DFT results

Li₂O (space group Fm3̄m) / r2SCAN / unit cell volume 95.63 Å³ / number of atoms in the cell 12 / volume per atom 7.969 Å³
MoRu (space group P6̄m2) / PBEsol / conventional cell volume 28.62 Å³ / number of formula units Z 1
CoPt (space group Pm3̄m) / EAM (force field) / unit-cell volume (Z = 1) 24.86 Å³
SrPdSn (space group P6̄2m) / PET-OMAD-S (machine-learned potential) / unit-cell volume 212.7 Å³ / number of formula units Z 3
Ag₄AuNiSn₂ (space group P4̄m2) / PET-OMat-S (machine-learned potential) / cell volume 147.1 Å³ / number of formula units Z 1
Si₇C (space group Pm) / optB88-vdW / unit cell volume 140.8 Å³ / number of atoms in the cell 8 / volume per atom 17.61 Å³
Ba₂ZnN₂ (space group I4/mmm) / r2SCAN+rVV10 / conventional cell volume 221.3 Å³ / number of atoms in the cell 10
LaFeRhSi2 (space group I-4m2) / r2SCAN / conventional cell volume 172.5 Å³ / number of atoms in the cell 10 / volume per atom 17.25 Å³
Ta₃NbW₂Co₂ (space group Pmm2) / HSE12s (remark: doubtful: a missing or small moment may come from starting with too little spin, or none) / unit cell volume (8 atoms) 124.4 Å³
rock-salt HfN (space group Fm-3m) / r2SCAN / unit-cell volume 92.94 Å³ / number of formula units Z 4
CsPaSe₃ (space group Pm3̄m) / PBEsol / cell volume V (5 atoms) 163.4 Å³
HfZrS₄ (space group Pc) / PBE / cell volume 240.7 Å³ / number of formula units Z 2 / volume per atom 20.06 Å³
La₇Co₃ (space group P6₃mc) / MACE-MPA-0 (machine-learned potential) / volume of the conventional unit cell (20 atoms) 556.7 Å³ / volume per atom 27.83 Å³
wurtzite-stannite Cu₂ZnSiSe₄ / r2SCAN+rVV10 / volume of the conventional unit cell 333.8 Å³ / number of formula units Z 2
Mg2STe (space group Fdd2) / HSE06 / unit-cell volume (32 atoms) 882.7 Å³
CuAlHfSe₄ (space group I4̄) / r2SCAN+rVV10 / conventional cell volume 344.1 Å³ / number of formula units Z 2 / volume per atom 24.58 Å³